F6FeNb [Fm-3m], biaxial ε_∥ = +1%, (001) plane
functional: DFT (PBEsol)
wavenumber of the lowest-lying optical phonon at the Brillouin zone centre (negative if imaginary): 50.27 1/cm

AgP15 [P-1], Si on P's site, site 2i at 0.37 0.55 0.63
functional: HSE06 hybrid DFT
(0/-) CTL above the VBM: 0.69 eV
(0/-) CTL below the CBM: 0.96 eV

Al6CoGa2 [P-62m]
functional: r2SCAN meta-GGA
ħω_ph at 50% of cumulative ρ(77 K): 6.5 meV

InO4Sb [P21/c], O interstitial, under the most favorable growth conditions for the defect
functional: r²SCAN with HSE06 band edges
remark: further charges may be stable
ΔH_f (E_F = E_VBM + E_g/2): 3.39 eV

Be3O12SSi3Zn4 [P-43n]
functional: r2SCAN meta-GGA
ion-clamped dielectric constant: 3.07
ionic permittivity: 3.32
refractive index n: 1.75
double refraction: 0.000
reflectance in the transparent region below the gap: 0.075
electronic polarizability α_e: 25.9 Å³ per formula unit

CrGe3Pr [P63/mmc]
functional: r2SCAN meta-GGA
first-neighbor distance r(Ge–Ge): 2.55 Å
nearest-neighbour bond length d(Cr–Ge): 2.56 Å
nearest-neighbour bond length d(Pr–Ge): 3.10 Å

B3Mn5 [I4/mcm], (213) surface plane
functional: r2SCAN meta-GGA
surface energy: 2.55 J/m2

Cu6PdRh [P4/mmm]
functional: r2SCAN meta-GGA
interband part of Im ε(ω) at a photon energy of 0.5 eV: 65
interband part of Im ε(ω) at a photon energy of 0.75 eV: 32
interband part of Im ε(ω) at a photon energy of 1 eV: 28
interband part of Im ε(ω) at a photon energy of 1.25 eV: 25
interband part of Im ε(ω) at a photon energy of 1.5 eV: 24
interband part of Im ε(ω) at a photon energy of 2 eV: 18